Calculated properties

Calculations on the Mössbauer signal from 197Au nuclei in AuPdCaSr in F-43m with DFT (r2SCAN) yield a quadrupole splitting (Au) of 0.00 mm/s.